When TiTaVAl5 (P4/mmm) is calculated with r²SCAN, the formation energy per atom is -0.36 eV per atom.